{"compound": "ScZrSnN", "space_group": "P-6m2", "method": "rSCAN", "volume of the unit cell [Å³]": 136.3, "number of atoms in the cell": 8}